Computed values

At the DFT (LDA) level, Au1 Li2 Sn1 (space group F$\bar{4}$3m, #216) shows a density of states within about 0.2 eV of the Fermi energy of 0.242 states/eV per atom and an average v$_{F}$ of 10.80 10⁵ m/s.
According to AM05, Al1 Cu2 Ru1 (space group F$\bar{4}$3m, #216) (lattice fixed to that of NiCu$_{2}$Al) (remark: doubtful) has a density of states within about 0.2 eV of the Fermi energy of 0.331 states/eV per atom.
At the revPBE level, rutile-type OsO$_{2}$ shows a density of states within about 0.2 eV of the Fermi energy of 0.462 states/eV per atom.
At the DFT (PBE) level, Al1 C2 Mo1 (space group P$\bar{6}$m2, #187) (lattice fixed to that of AlNbC$_{2}$) shows a density of states within about 0.2 eV of the Fermi energy of 0.272 states/eV per atom and an average v$_{F}$ of 6.853 10⁵ m/s.
According to DFT (PBEsol), Mo1 Ta1 W2 (space group F$\bar{4}$3m, #216) has a density of states within about 0.2 eV of the Fermi energy of 0.414 states/eV per atom, an average v$_{F}$ of 7.617 10⁵ m/s, a G$_{H}$ of 127.9 GPa, a Young's modulus (Voigt–Reuss–Hill average) of 333.8 GPa, a C11 of 490.9 GPa and a C12 of 182.3 GPa.
At the rSCAN level, TiMoN2 (space group P-6m2) shows a density of states within about 0.2 eV of the Fermi energy of 0.292 states/eV per atom and an average v$_{F}$ of 2.182 10⁵ m/s.
According to DFT (LDA), Al1 C1 Ga1 O1 (space group P3m1, #156) (remark: doubtful: the average over energy may be far from the value at the Fermi level itself, and can even change the other way) has a density of states within about 0.2 eV of the Fermi energy of 0.130 states/eV per atom.
At the DFT (LDA) level, 4H-Ag (space group P6$_{3}$/mmc, #194) (-4.5% biaxial (0001) strain at constant perpendicular cell length) shows a density of states within about 0.2 eV of the Fermi energy of 0.254 states/eV per atom, an average v$_{F}$ of 14.31 10⁵ m/s and an average in-plane stress (tensile positive) of -20.54 GPa.